Computed values

barium palladium zinc arsenide (Ba2Pd4ZnAs3) in No. 115 by r2SCAN => Drude plasma energy ħΩ_p 3.72 eV, Fermi velocity vF (rms) 4.55 ×10⁵ m/s, λ × ρ0 17.9 ×10⁻¹⁶ Ω m², ħω_p,min 1.99 eV, largest principal value of ωp 4.33 eV, resistivity × MFP along the best axis 13.4 ×10⁻¹⁶ Ω m²
sodium tungsten hydride (Na3WH8) in No. 121 by r2SCAN shifted to the HSE06 gap => calculated optical absorption onset relative to Eg 0.13 eV, direct-transition absorption onset at α = 10 × 10⁴ cm⁻¹ 2.75 eV, α_dir(589 nm) 0.00 per μm, limiting efficiency of a 0.5-micrometre-thick solar cell based on the direct absorption spectrum 3.1 %
a-B0.5Sc0.5O0.91N0.39/gallium nitride by r2SCAN with hybrid band edges (remark: a learned potential made the glass; this method failed a lab check: barrier for electrons) => conduction-edge offset (B0.5Sc0.5O0.91N0.39 relative to GaN) 2.363 eV
cesium selenide (Cs2Se) in No. 62 by r2SCAN+rVV10 => heat of formation -1.32 eV atom⁻¹
Sr2TlGa3P4 in Cm by PET-MAD-S 1.6 (machine-learned potential) => heat of formation -0.71 eV atom⁻¹
Fe-Co-Rh compound Fe5Co6Rh in No. 65 by r2SCAN => volume magnetization μ0M 2.23 T, degree of spin polarisation at the Fermi energy -56 %
CoF6SbTl in No. 143 by r2SCAN+U => electron effective mass in the ab plane 37 m0, electron effective mass along c 30 m0
V-W-Mo compound V6WMo in No. 38 by r2SCAN => total magnetic moment per atom 0.00 Bohr magnetons per atom
RbMnSb in P4/nmm by r2SCAN => mean-field transition temperature TMF 750 K, TCW -1250 K, bandwidth of the spin-wave dispersion 82 meV, minimum magnon velocity v_min 6.1 km/s
Cu5Zn4Al in P4/mmm by PBEsol => heat of formation -0.13 eV atom⁻¹
InP3Si in No. 62, for T = 600 K by r2SCAN => median speed of heat-carrying phonons along the lowest-κ direction 2.5 km/s, τ_median of heat carriers along the axis of smallest κ 11 ps
CsH5N2 in No. 62, point defect Ca_Cs by r2SCAN with HSE06 band edges => zero-phonon line for hole capture in charge state 0 3.66 eV, Franck–Condon shift for hole capture at charge 0 1.03 eV, mean phonon energy of the q → q + 1 hole-capture transition with q = 0 59 meV, crossing-point barrier for nonradiative multiphonon hole capture by the center in charge state 0 1.67 eV, emission peak energy for radiative hole capture in charge state 0 2.63 eV, FWHM at 300 K of the luminescence from hole capture by a centre of charge 0 0.64 eV
niobium molybdenum oxide (Nb2Mo2O11) in No. 166, sheet, layer number N = 1 by HSE06+D3 => conduction-band effective mass 0.56 m0
C34H22S4 in No. 12 by r2SCAN+rVV10 => average QTAIM charge of C -0.06 e, average QTAIM charge of H 0.06 e, average QTAIM charge of S 0.21 e
monoclinic Cu2SiS3 in Cc, holes by HSE06 + SOC => maximum PF/τ at 300 K 6.1 ×10¹⁰ W/(m K² s), maximum PF/τ at 600 K 22 ×10¹⁰ W/(m K² s), maximum PF/τ at 900 K 38 ×10¹⁰ W/(m K² s)
tetragonal B2Mo2Ni by r2SCAN (remark: metallic, and in good metals electrons carry most of the heat) => bulk modulus divided by modulus of rigidity 1.92, speed of sound (longitudinal) 7.76 km/s, transverse acoustic velocity 4.31 km/s, average sound velocity 4.80 km/s, ΘD 657 K, theoretical minimum κL 1.9 W m⁻¹ K⁻¹